{"compound": "La6GePb2", "space_group": "Amm2", "method": "SevenNet-0 (machine-learned potential)", "remark": "doubtful", "K_0 [GPa]": 45}
{"compound": "SrPd2Sb", "space_group": "Pnma", "system": "(010) slab, thickness t = 10.6 Å", "method": "DFT-r2SCAN", "average DOS within approximately ±0.2 eV of the Fermi level [states/eV per atom]": 0.334}
{"compound": "ordered Al0.25In0.75N", "space_group": "P-43m", "system": "same cell size and shape as ScIn3N4", "method": "DFT-HSE06", "remark": "without LO-TO splitting", "maximum zone-center phonon frequency (no LO-TO splitting) [cm^-1]": 586}
{"compound": "Zr3CoNi", "space_group": "C2/m", "method": "DFT-r2SCAN", "CIE L*": 81, "a* (CIELAB colour)": 1, "CIELAB b*": 3, "chroma (C*_ab)": 3}
{"compound": "W2Rh", "space_group": "Fd-3m", "system": "same cell size and shape as Cr2Rh", "method": "DFT-HSE06", "lowest ω_opt(Γ) (< 0 if imaginary) [cm^-1]": -26.87}
{"compound": "Zr10Ga6N", "space_group": "P-31m", "system": "(10-10) surface, ending in 2 Ga over 2 Zr", "method": "DFT-r2SCAN", "direction-averaged surface stress (tensile positive) [N/m]": 2.5}
{"compound": "Rb2Cu2Si8O19", "space_group": "P21/m", "method": "r²SCAN+U", "convex hull distance ΔE_hull [meV/atom]": 0.0, "crystal density [g/cc]": 2.90}
{"compound": "CoRu3", "space_group": "P-6m2", "system": "Al in dilute solid solution", "method": "DFT-r2SCAN", "remark": "it replaces Co", "solution energy at the solubility limit [eV]": 0.20, "solute-induced volume change [Å³ per solute atom]": 3.1}
{"compound": "CeMoO4Cl", "space_group": "P21/c", "method": "r²SCAN+U", "density-of-states mass of conduction electrons [m0]": 5.4, "effective density of states in the conduction band at 300 K [per cm³]": 3.2e+20, "ΔE to next CB (same spin) [eV]": 0.02, "energy of the opposite-spin conduction band minimum above the CBM [eV]": 0.02, "hole density-of-states effective mass [m0]": 20, "effective density of states in the valence band at 300 K [per cm³]": 2.2e+21}
{"compound": "CuGaAl2", "space_group": "P4/mmm", "method": "DFT-r2SCAN", "D(E_F) [per eV per atom]": 0.28}
{"compound": "LaMgAg4In2", "space_group": "R-3m", "method": "DFT-r2SCAN", "Bader volume averaged over La sites [Å^3]": 23.9, "Bader volume averaged over Mg sites [Å^3]": 6.3, "Bader volume averaged over Ag sites [Å^3]": 24.3, "Bader volume averaged over In sites [Å^3]": 23.0}
{"compound": "CsCuC2", "space_group": "P42/mmc", "method": "DFT-r2SCAN", "size of the Cu NMR quadrupolar coupling C_Q [MHz]": 99.9, "highest-frequency Cu NQR line [MHz]": 50.0, "principal component of the electric field gradient at the carbon site [×10²¹ V/m²]": -5.12, "asymmetry parameter η of the C EFG tensor": 0.01}
{"compound": "HgBiAs", "space_group": "R3m", "method": "r²SCAN+rVV10", "elastic constant C11 [GPa]": 51.9, "elastic constant C12 [GPa]": 24.7, "elastic constant C13 [GPa]": 12.2, "elastic constant C33 [GPa]": 18.9, "elastic constant C44 [GPa]": 9.1, "elastic constant C14 [GPa]": 3.4}
{"compound": "FeVSe2", "space_group": "P-4m2", "method": "r²SCAN+rVV10", "principal component of the electric field gradient at the iron site [×10²¹ V/m²]": -1.30, "asymmetry parameter η of the Fe EFG tensor": 0.00, "principal component of the electric field gradient at the vanadium site [×10²¹ V/m²]": -0.85, "asymmetry parameter η of the V EFG tensor": 0.00, "size of the V NMR quadrupolar coupling C_Q [MHz]": 1.07, "highest-frequency V NQR line [MHz]": 0.228}
{"compound": "C21H14BrClN2", "space_group": "P-1", "system": "Br-site vacancy (V_Br)", "method": "r²SCAN+rVV10 with HSE06 band edges", "remark": "further charges may be stable", "transition level ε(0/−1) measured from the VBM [eV]": 3.17, "transition level ε(0/−1) measured down from the CBM [eV]": 0.84}
{"compound": "Sr2Zn2As3", "space_group": "C2/m", "system": "As-site vacancy (V_As), Wyckoff 4i, x = 0.43, y = 0, z = 0.38, growth conditions giving the defect its lowest formation energy", "method": "r²SCAN with HSE06 band edges", "midgap formation energy [eV]": 1.25}